Calculated properties

r²SCAN run on δ-TaNO finished: unit-cell volume (Z = 4) = 156.9 Å³
SevenNet-l3i5+D3(BJ) (machine-learned potential) run on tetragonal barium titanium oxide (P4mm, #99) finished: unit-cell volume = 65.33 Å³, number of atoms in the cell = 5